DFT results

We ran PBE0 on the complex formed by arsenic replacing silicon and nitrogen replacing oxygen in α-quartz SiO2 (space group P3221) and found that its pair binding energy for As_Si^+1 + N_O^0 → (As_Si–N_O)^+1 (positive = bound) is 0.60 eV and its pair binding energy for As_Si^+1 + N_O^-1 → (As_Si–N_O)^0 (positive = bound) is 2.76 eV.
We ran HSE06 hybrid DFT on Sr on Hf's site next to Y on Hf's site in HfO2 (space group Pca21) (remark: the host may rearrange around Sr_Hf–Y_Hf(+2); the host may rearrange around Sr_Hf(+2)) and found that its pair binding energy for Sr_Hf^+2 + Y_Hf^0 → (Sr_Hf–Y_Hf)^+2 (positive = bound) is 0.27 eV.
When the complex formed by aluminum replacing hafnium and yttrium replacing hafnium in ordered Hf0.5Zr0.5O2 (space group Pc) (an ordered alloy) is calculated with HSE06 hybrid DFT, the pair binding energy for Al_Hf^-1 + Y_Hf^-1 → (Al_Hf–Y_Hf)^-2 (positive = bound) is -0.02 eV.